Calculated properties

Formula	Symmetry	Theory	Result
Rh5Zn4Ga	P4/mmm	r2SCAN	Im ε_inter at ħω = 3 eV 12; Im ε_inter at ħω = 5 eV 4.4
cubic Mg-Ir-Pd-Sn compound MgIrPdSn	F-43m	r2SCAN	Im ε_inter at ħω = 0.5 eV 46; Im ε_inter at ħω = 0.75 eV 33; Im ε_inter at ħω = 1 eV 12; Im ε_inter at ħω = 1.25 eV 8.4; Im ε_inter at ħω = 1.5 eV 7.6; Im ε_inter at ħω = 2 eV 8.5
orthorhombic vanadium arsenide V5As	Cmmm	r2SCAN	Im ε_inter at ħω = 3 eV 26; Im ε_inter at ħω = 5 eV 9.0
primitive tetragonal DyRh4B4	-	r2SCAN	Im ε_inter at ħω = 3 eV 16; Im ε_inter at ħω = 5 eV 8.8